Simulation summary

Within PET-OMAD-S (machine-learned potential), sodium titanium molybdenum oxide (Na2TiMoO6) (No. 146) is found to have a unit cell volume (hexagonal axes, 30 atoms) of 338.8 Å³ and a volume per atom of 11.29 Å³. strontium magnesium oxide (SrMgO4) (No. 5) was studied in vdW-DF2, where its unit cell volume (Z = 2) equals 157.3 Å³. Si4C3Ge (No. 115) was studied in PET-OMAD-S (machine-learned potential), where its unit cell volume (8 atoms) equals 99.22 Å³ and its volume per atom equals 12.40 Å³. Within r2SCAN+rVV10, barium antimonide (Ba4Sb3) (No. 220) is found to have a unit cell volume of 1139 Å³ and a number of atoms in the cell of 28.